{"compound": "NiFe", "space_group": "P6̄m2, hexagonal", "method": "PET-OMat-S (machine-learned potential)", "unit-cell volume [Å³]": 22.43, "number of formula units Z": 1}
{"compound": "rock-salt ZrN", "space_group": "Fm-3m", "method": "DFT-PBE", "volume of the unit cell [Å³]": 96.96, "number of atoms in the cell": 8}
{"compound": "Sc₃VIr₁₂", "space_group": "Im3̄m, cubic", "method": "SOGGA", "volume of the unit cell (32 atoms) [Å³]": 460.9}
{"compound": "Co5RuGe2Si", "space_group": "Amm2", "method": "optPBE-vdW", "volume of the unit cell [Å³]": 218.6, "number of atoms in the cell": 18, "volume per atom [Å³]": 12.14}
{"compound": "TiTa", "space_group": "Cmmm, orthorhombic", "method": "DFT-PBEsol", "cell volume [Å³]": 68.23, "number of atoms in the cell": 4}
{"compound": "Ca₂Ir₃Ga", "space_group": "R3̄m, rhombohedral", "method": "DFT-r2SCAN", "volume of the unit cell (hexagonal axes) [Å³]": 320.0, "number of atoms in the cell": 18, "volume per atom [Å³]": 17.78}
{"compound": "Mg₂HfPb", "space_group": "P4/mmm, tetragonal", "method": "SCAN+rVV10", "unit cell volume (Z = 1) [Å³]": 84.27}
{"compound": "C15 YIr₂", "method": "HSE06+D3", "cell volume V [Å³]": 409.0, "number of formula units Z": 8, "volume per atom [Å³]": 17.04}
{"compound": "YScTa", "space_group": "I4mm, tetragonal", "method": "DFT-PBEsol", "unit cell volume [Å³]": 139.1, "number of formula units Z": 2, "volume per atom [Å³]": 23.19}
{"compound": "YRu₃B₂", "space_group": "P6/mmm, hexagonal", "method": "DFT-r2SCAN", "unit-cell volume (Z = 1) [Å³]": 78.42}
{"compound": "cotunnite-type stannous chloride", "method": "r²SCAN+rVV10", "cell volume (Z = 4) [Å³]": 346.2}
{"compound": "Hg3ZnSe4", "space_group": "Amm2", "method": "DFT-r2SCAN", "unit cell volume [Å³]": 444.9, "number of atoms in the cell": 16}
{"compound": "Rb₂LiCrF₆", "space_group": "Fm3̄m, cubic", "method": "r²SCAN+U", "cell volume V (Z = 4) [Å³]": 544.0}
{"compound": "CdPbTe₂", "space_group": "R3̄m, rhombohedral", "method": "DFT (LDA)", "volume of the unit cell (hexagonal axes) [Å³]": 347.0, "number of atoms in the cell": 12}
{"compound": "Na5AgSb2", "space_group": "R-3m", "method": "r²SCAN+rVV10", "unit cell volume (hexagonal axes, 24 atoms) [Å³]": 654.2}
{"compound": "MgHg₃Te₄", "space_group": "P4̄3m, cubic", "method": "r²SCAN+rVV10", "volume of the unit cell [Å³]": 275.1, "number of formula units Z": 1}
{"compound": "TaMo2CN2", "space_group": "P3m1", "method": "PET-OMat-S (machine-learned potential)", "unit cell volume [Å³]": 63.30, "number of formula units Z": 1}
{"compound": "LiAlSi3O8", "space_group": "P1", "method": "DFT-r2SCAN", "volume of the conventional unit cell (Z = 1) [Å³]": 185.6, "volume per atom [Å³]": 14.28}
{"compound": "TiNbO₄", "space_group": "P2₁, monoclinic", "method": "DFT-PBE", "unit cell volume (12 atoms) [Å³]": 125.9}
{"compound": "Mg₂SnS₄", "space_group": "I4̄2m, tetragonal", "method": "DFT-r2SCAN", "unit cell volume [Å³]": 354.7, "number of formula units Z": 2}
{"compound": "NbOI2", "space_group": "P-1", "method": "r²SCAN+rVV10", "unit cell volume (8 atoms) [Å³]": 216.9}
{"compound": "Lu2HfSiO7", "space_group": "Cm", "method": "RPBE", "cell volume [Å³]": 324.6, "number of atoms in the cell": 22}
{"compound": "Cu₇Si", "space_group": "Fm3̄m, cubic", "method": "GFN1-xTB (tight binding)", "unit cell volume [Å³]": 445.6, "number of atoms in the cell": 32}
{"compound": "Rb2PbZnF6", "space_group": "Fm-3m", "method": "DFT (LDA)", "volume of the conventional unit cell [Å³]": 652.0, "number of formula units Z": 4}